First-principles data

compound; space group; case; theory; remark; result
Si20.3Al15.5Zr4O36.7N23.5 glass; -; -; r2SCAN+rVV10; a learned potential made the glass; "site-averaged Al Born charge 2.82 e; site-averaged N Born charge -2.33 e; site-averaged O Born charge -1.97 e; site-averaged Si Born charge 3.24 e; site-averaged Zr Born charge 4.40 e"
TiSi2O6; #15; F dopant on an O site, site 8f at 0.14 0.24 0.22, in the growth that favours it most; r2SCAN with HSE06 band edges; further charges may be stable; defect formation energy E^f for a mid-gap Fermi level -0.70 eV
CoN2F2; #164; -; r2SCAN+rVV10; -; "mean atoms-in-molecules (AIM) basin volume for Co 9.7 Å^3; mean atoms-in-molecules (AIM) basin volume for N 15.6 Å^3; mean atoms-in-molecules (AIM) basin volume for F 13.5 Å^3"
ScAlSe3; #40; -; r2SCAN+SOC; -; "intrinsic Seebeck coefficient along the a axis at 900 K 135 μV K⁻¹; Seebeck tensor component Sbb at 900 K without doping 1027 μV K⁻¹; undoped thermopower at 900 K with ∇T along c 154 μV K⁻¹"
Cd2GeSiAs4; #82; -; r2SCAN+rVV10; -; "F_vib(50 K) 32 meV per atom; F_vib(100 K) 27 meV per atom; F_vib(200 K) 7 meV per atom; F_vib(298 K) -25 meV per atom; F_vib(600 K) -163 meV per atom; F_vib(1000 K) -405 meV per atom"
MgCdSn2P4; #82; at 600 K; r2SCAN+rVV10; -; "median MFP of heat-carrying phonons 140 nm; median velocity of the phonons responsible for heat conduction 2.3 km/s; median phonon lifetime (heat-carrying modes) 50 ps"
Cu5Sn2Te7; #5; -; r2SCAN+rVV10; -; bulk modulus B0 57 GPa
TiW3; Immm; -; PBEsol+SOC; -; "Eliashberg coupling constant λ 0.34; percentage of the electron-phonon coupling constant λ from the three lowest branches 28 %; critical temperature for superconductivity 0.00 K; superconducting critical temperature Tc (anisotropic calculation) 0.11 K; Sommerfeld constant γ including the electron-phonon factor (1 + λ) 9.8 mJ/(K² mol of formula units); total density of states at EF (spin up + spin down) 0.78 per eV per atom"